Computed values

1. Au$_6$In$_5$ (Cmmm, orthorhombic): r²SCAN Au 5d PDOS at E$_F$ (states/eV/Au atom) 0.078, In 5s PDOS at E$_F$ (states/eV/In atom) 0.15, In 5p PDOS at E$_F$ (states/eV/In atom) 0.37
2. Sc$_2$Hf$_3$N$_4$ (P-3m1, trigonal): r²SCAN perceptual lightness L* 68, CIELAB a* 0.00, CIE 1976 b* coordinate 15, C* 15
3. Ba$_2$Cu(BO$_3$)$_2$ (C2/m, monoclinic), temp. 300 K: r²SCAN lattice thermal conductivity along the a axis within a single 100 nm grain 1.5 W/(m K), lattice contribution to the thermal conductivity along b within one grain of size 100 nm 4.1 W/(m K), intragranular κ$_{lat}$ along the c axis (grain size 100 nm) 2.1 W/(m K)
4. LaPt$_2$GeSi (P4/nmm, tetragonal): r²SCAN bulk elastic modulus 145 GPa